[r2SCAN meta-GGA] Ti2RhGe2 in C2/m: 400–700 nm absorption cross section per volume of a sphere in water in the small-particle limit = 15 μm²/μm³, 700–1350 nm absorption cross section per volume of a sphere in water in the small-particle limit = 4.7 μm²/μm³
[HSE06 hybrid DFT] Ba2Mg3F10 in C2/m, K substitutional on Ba (KBa), lattice site 4i, frac. coords [0.11, 0, 0.72] (remark: further charges may be stable): (0/-) defect level above the top of the valence band = 1.06 eV, (0/-) defect level below the bottom of the conduction band = 8.42 eV
[r2SCAN meta-GGA] Ag3BiS3 in R3c: total (electronic + ionic) dielectric constant = 15.3
[r2SCAN+rVV10] BiAuCl6 in P-1: 24 component of the elastic stiffness tensor in Voigt notation = -0.3 GPa, 25 component of the elastic stiffness tensor in Voigt notation = 0.4 GPa, 26 component of the elastic stiffness tensor in Voigt notation = 0.6 GPa, 34 component of the elastic stiffness tensor in Voigt notation = 2.1 GPa, 35 component of the elastic stiffness tensor in Voigt notation = 1.0 GPa, 36 component of the elastic stiffness tensor in Voigt notation = 0.0 GPa